Crystal & Space group & System & Functional & Remark & Result \\
\hline
magnesium indium selenide & R$\bar{3}$m & at 600 K & r²SCAN+rVV10 & - & median mean free path Λ of thermal energy carriers 22 nm; v$_{median}$ of heat-carrying phonons 1.8 km s⁻¹; median relaxation time τ of the heat carriers 11 ps \\
Al6 Au1 Ba2 Si4 & R$\bar{3}$m & - & DFT-r2SCAN & - & average atomic basin volume of barium from Bader analysis 27.8 Å^3; average atomic basin volume of gold from Bader analysis 38.5 Å^3; average atomic basin volume of aluminum from Bader analysis 8.9 Å^3; average atomic basin volume of silicon from Bader analysis 37.3 Å^3 \\
Al3 Ge2 Lu3 Ni1 & P$\bar{6}$2m & on the lattice of Y3NiAl3Ge2 & DFT-r2SCAN & - & electronic density of states near the Fermi level (within about 0.2 eV) 0.436 states/eV per atom \\
Ag2 Al2 Se1 Te3 & C2 & Te antisite on the Se site, in the growth that favours it most & r²SCAN+rVV10 with HSE06 band edges & - & energy of defect formation with the Fermi level at the gap centre -0.05 eV \\
trigonal Ni$_2$In$_3$ (0001)/monoclinic As$_2$Te$_3$ (001) interface & - & - & r²SCAN+rVV10 & this method failed a lab check: work of separation & work per unit area to separate the interface into two free surfaces 1.24 J m⁻² \\
LaYS2F2 & P4mm & - & DFT-HSE06 & - & electronic contribution to the dielectric constant 5.03; refractive index 2.24; n$_{max}$ − n$_{min}$ 0.253; sub-bandgap reflectance 0.147; electronic polarizability volume 14.5 Å³ per formula unit \\
As4 C2 Cl1 F1 La2 & Pm & - & DFT-HSE06 & - & computed band gap 0.78 eV \\
B6 Sc2 Ta1 & P6/mmm & - & DFT-r2SCAN & - & g(E$_F$) 0.17 per eV per atom \\
Al1 Er1 Mn1 & Imma & (1 1 0)-oriented surface & DFT-r2SCAN & - & work function φ 3.63 eV \\
NaBaTiNbO6 & Cm & - & DFT-HSE06 & - & net magnetization 0.00 μB/atom \\
vacancy-ordered double perovskite Cs$_2$NbCl$_6$ & - & - & DFT-HSE06 & - & computed band gap 1.59 eV \\
Sc3 Te6 Y1 & P2$_1$/m & - & r²SCAN+rVV10 shifted to the HSE06 gap & - & computed absorption threshold measured from the band-gap energy 0.43 eV; direct optical absorption onset E$_{onset}$ at 10 μm⁻¹ 1.84 eV; direct absorption coefficient at 589 nm 22 per μm; ideal solar cell efficiency η (thickness L = 0.5 μm, direct absorption) 17.1 % \\
Ga2 Mg2 N4 Sr1 & Cm & (0 1 0)-oriented surface & DFT-r2SCAN & - & specific surface energy 1.67 J m⁻² \\
Ag2 Ba2 Zn1 & C2/m & - & DFT-r2SCAN & - & minimum silver–zinc bond distance d$_{min}$ 2.69 Å; minimum barium–silver bond distance d$_{min}$ 3.39 Å \\
Au2 La1 O16 S4 & C2/m & at 600 K & DFT-r2SCAN & - & phonon thermal conductivity (κ$_{ph}$) 1.2 W/m-K; κ$_L$ (isotopically pure) 1.2 W/m-K; lattice thermal conductivity including grain-boundary scattering (100 nm grains) 1.1 W/m-K; lattice thermal diffusivity (D$_{lat}$) 0.50 mm²/s; isochoric heat capacity Cv 2.39 MJ/(m³ K); heat-capacity-weighted anharmonic phonon linewidth as a percentage of frequency 5.8 \\
alpha-quartz germanium(IV) oxide & P3$_1$21 & Al replacing Ge complexed with N replacing O & DFT-HSE06 & - & pair binding energy (positive = bound) for Fermi energy at mid-gap -0.12 eV; pair binding energy (positive = bound) for Fermi energy at the conduction band edge -1.23 eV; pair binding energy (positive = bound) for neutral defects 1.16 eV \\
Cs3 H7 W1 & Fmm2 & - & DFT-r2SCAN & - & energy above the convex hull 57 meV per atom; cohesive energy of the solid 2.59 eV atom⁻¹; density ρ 4.68 g/cm³; formation enthalpy with spin-orbit coupling -0.188 eV atom⁻¹ \\
Ag1 Ga1 Sn1 & Cm & - & DFT-r2SCAN & - & volume-normalised absorption cross-section of a small spherical particle in water over 400–700 nm 7.2 μm²/μm³; volume-normalised absorption cross-section of a small spherical particle in water over 700–1350 nm 1.9 μm²/μm³ \\
Al1 Ni1 S7 Sm3 & P6$_3$ & at 300 K & DFT-r2SCAN & - & lattice thermal conductivity along the a axis within a single 100 nm grain 1.0 W/m-K; b-axis lattice thermal conductivity of a single 100 nm grain 1.0 W/m-K; lattice thermal conductivity along the c axis within a single 100 nm grain 1.7 W/m-K \\
Sr2Rh2P & C2/c & - & DFT-r2SCAN & - & average net Bader charge per Sr atom 1.29 e; average net Bader charge per Rh atom -0.98 e; average net Bader charge per P atom -0.61 e \\
Pt2Pd4GeSi2 & P1 & neutral Ge-on-Si antisite (site 2 of 2), 27-atom cell & DFT-r2SCAN & - & mean outward displacement of first-shell atoms from the defect site 0.042 Å; largest displacement of a host atom 0.060 Å \\
C5 Cr1 Si3 W1 & P3m1 & - & PET-OMat-S (machine-learned potential) & - & average volume per atom 11.2 Å^3/atom \\
Na4Be4As3P & Imm2 & - & DFT-r2SCAN & - & average distance between As and its 3 nearest neighbours 2.194 Å \\
C2 Ta3 & R$\bar{3}$c & - & DFT-r2SCAN & - & Re(ε) at 633 nm 7.0; ε″(633 nm) 22 \\